{"compound": "SiSe", "space_group": "Cmc21", "method": "r²SCAN+rVV10", "unit cell volume (8 atoms) [Å³]": 195.2}
{"compound": "Be2Zn3Se5", "space_group": "R3m", "method": "HSE06 hybrid DFT", "volume of the conventional unit cell (hexagonal axes) [Å³]": 621.0, "number of formula units Z": 3, "volume per atom [Å³]": 20.70}
{"compound": "Al2ZrGe", "space_group": "I4/mmm, No. 139", "method": "r2SCAN meta-GGA", "cell volume [Å³]": 138.1, "number of formula units Z": 2}
{"compound": "MnSO4", "space_group": "C2221", "method": "r²SCAN+U", "volume of the conventional unit cell [Å³]": 312.2, "number of formula units Z": 4}
{"compound": "CoFe4", "space_group": "C2/m, No. 12", "method": "EAM (force field)", "cell volume V (Z = 2) [Å³]": 116.1}
{"compound": "La2Mg3Ca", "space_group": "P4/mmm, No. 123", "method": "HSE06 hybrid DFT", "cell volume V [Å³]": 190.7, "number of formula units Z": 1, "volume per atom [Å³]": 31.78}
{"compound": "Cd2GeO4", "space_group": "Pnma", "method": "r²SCAN+rVV10", "volume of the unit cell [Å³]": 441.3, "number of formula units Z": 4}
{"compound": "Sc2Te3 (scandium(III) telluride)", "space_group": "P-3m1, No. 164", "method": "rev-vdW-DF2", "cell volume [Å³]": 151.6, "number of formula units Z": 1}
{"compound": "In2Sc3LuF14", "space_group": "Imm2, No. 44", "method": "SevenNet-0 (machine-learned potential)", "unit cell volume (Z = 2) [Å³]": 615.7}
{"compound": "IrLa2As", "space_group": "I41/amd, No. 141", "method": "r²SCAN+rVV10", "volume of the conventional unit cell (16 atoms) [Å³]": 437.6}
{"compound": "Ga3In2BP6", "space_group": "Pmm2, No. 25", "method": "PBE0+SOC", "conventional cell volume [Å³]": 244.0, "number of formula units Z": 1}
{"compound": "K2RbTe3", "space_group": "Cmcm, No. 63", "method": "r²SCAN+rVV10", "cell volume [Å³]": 1036, "number of atoms in the cell": 24}